Computed values

Task: estimate the HSE06 result for rubidium barium chloride (RbBaCl₃) in R3̄, no. 148.
Answer: cell volume (hexagonal axes) 1207 Å³, number of formula units Z 6 and volume per atom 40.24 Å³